Calculated properties

a photovoltaic cell's simulation (drift-diffusion, with HSE06's gap and AMSET on r2SCAN's bands) gives ZnIn2SnO6 [R3] (light: lamp, lifetime: 1, gap: HSE06, bands: semilocal) a PCE under the lamp of 0 %, a V_oc under lamp light of 1.59 V, an I_sc per watt of incident lamp light of 0 mA/W and a J–V curve fill factor under lamp irradiation of 56 %.